Simulation summary

Ba<sub>20</sub>O<sub>19</sub>(O<sub>2</sub>) (space group #87)
functional: r2SCAN
energy of formation: -2.70 eV per atom

CsCrP<sub>2</sub>O<sub>7</sub> (space group #14)
functional: r2SCAN+U
electrons per atom (filled shells, O 2p): 5.1
band centre from the valence band top (filled shells, O 2p): -3.46 eV

Pd5Te6 (space group C2/m)
functional: r2SCAN
nearest neighbours (Pd–Te): 2.66 Å

CuNi<sub>3</sub>Pd<sub>2</sub>Te<sub>8</sub> (space group #160)
functional: HSE06
calculated band gap: 0.00 eV

Au<sub>5</sub>In<sub>2</sub>Ge<sub>2</sub> (space group #12)
functional: r2SCAN
interband ε2 (3 eV): 8.4
interband ε2 (5 eV): 4.5

Ba2IrO4 (space group I41/acd)
functional: r2SCAN
mean Bader charge (Ba): 1.55 e
mean Bader charge (Ir): 1.71 e
mean Bader charge (O): -1.20 e

strontium thiogallate (space group #70)
functional: r2SCAN
static permittivity: 8.7
expt.: static permittivity 14 (orthorhombic)

Mn<sub>6</sub>O<sub>5</sub>F<sub>7</sub> (space group #1)
functional: HSE06
sizes of the largest moments within atomic spheres (Mn): 4.11 μB

amorphous 66SnO<sub>2</sub>–34ZnO (mol%)
functional: r2SCAN+rVV10
remark: a learned potential made the glass; this method failed its lab check; its conductivities tend to be low
Allen-Feldman thermal conductivity (600 K): 0.937 W/(m K)

BiBr2F (space group Immm)
functional: r2SCAN+rVV10
energy above hull: 60 meV/atom
cohesive energy: 2.97 eV/atom
density: 5.46 g/cm³
formation energy with spin-orbit coupling: -1.261 eV/atom

LuCo2Ge2 (space group I4/mmm), +1.5% uniaxial strain along [001]
functional: MACE-MPA-0 (machine-learned potential)
remark: without LO-TO splitting
top optical phonon: 263 cm⁻¹

Mg2CdCl6 (space group C2/m)
functional: HSE06+D3
mean electron mass: 0.49 electron masses

KLa<sub>2</sub>NbO<sub>6</sub> (space group #12)
functional: r2SCAN shifted to the HSE06 gap
onset of direct absorption at 1 per μm: 5.53 eV
calculated onset above band gap: 0.26 eV
onset of direct absorption at 10 per μm: 5.72 eV
direct absorption at 589 nm: 0.00 per μm
efficiency of an ideal solar cell 0.5 μm thick by direct absorption: 0.0 %

TiNiCu (space group #63), on the lattice of TiRhCu
functional: MS-PBEl
density of states within about 0.2 eV of the Fermi level: 0.739 states/eV per atom

Sr<sub>0.095</sub>Ba<sub>0.905</sub>TiO<sub>3</sub> (space group #221), random alloy
functional: r2SCAN
remark: The cell didn't keep the structure that is given, since the atoms of one kind of site moved 0.14 Å together, so its values are those of a distorted form
volume: 12.9 Å³ per atom

α′-CoFe
functional: PBEsol
density of states within about 0.2 eV of the Fermi level: 0.796 states/eV per atom
mean Fermi velocity: 3.325 10⁵ m/s
spin polarisation near the Fermi level: -64.71 %
largest spin moment on one atom: 2.719 μB
expt.: ordered moment 2.9 μB (for Fe, ordered alloy, neutron diffraction and magnetometer)

zinc-blende ZnS (space group #216), aluminum–sodium complex (Al<sub>Zn</sub>–Na<sub>Zn</sub>)
functional: HSE06
binding energy (positive if they attract) (Fermi level at the valence band's top): 0.50 eV
binding energy (positive if they attract) (Fermi level at mid-gap): 0.50 eV
binding energy (positive if they attract) (Fermi level at the conduction band's bottom): 0.50 eV
binding energy (positive if they attract) (between neutral defects): 3.87 eV

nickel titanium (space group #141)
functional: r2SCAN
net moment: 0.00 μB per atom

Tl<sub>2</sub>CdPuSe<sub>4</sub> (space group #10)
functional: r2SCAN+rVV10
nearest neighbours (Pu–Se): 2.81 Å
nearest neighbours (Cd–Se): 2.85 Å
nearest neighbours (Tl–Se): 3.21 Å

Ca<sub>8</sub>AsP<sub>3</sub>I<sub>4</sub> (space group #166), carbon dopant on an arsenic site, in the growth that favours it most
functional: r2SCAN+rVV10 with HSE06 band edges
formation energy with Fermi level in mid gap: 1.57 eV

C<sub>16</sub>H<sub>12</sub>N<sub>2</sub>O<sub>4</sub>S (space group #2)
functional: r2SCAN+rVV10
field gradient Vzz (S): 16.1 ×10²¹ V/m²
field gradient's asymmetry (S): 0.44
quadrupole coupling size (S): 27.1 MHz
highest NQR line (S): 14.0 MHz

YWN<sub>3</sub> (space group #15)
functional: r2SCAN shifted to the HSE06 gap
onset of direct absorption at 1 per μm: 3.56 eV
calculated onset above band gap: 0.17 eV
onset of direct absorption at 10 per μm: 3.68 eV
direct absorption at 589 nm: 0.00 per μm
efficiency of an ideal solar cell 0.5 μm thick by direct absorption: 1.0 %

vacancy-ordered double perovskite cesium hexachlorotitanate, at 300 K
functional: r2SCAN+rVV10
frequency below which heat is carried (50%): 28 cm-1
frequency below which heat is carried (90%): 85 cm-1

Nb<sub>2</sub>Mn<sub>3</sub>Sn (space group #166), on the lattice of Nb2Mn3Ge
functional: r2SCAN
lowest optical phonon at the zone centre (negative if imaginary): 75.43 cm⁻¹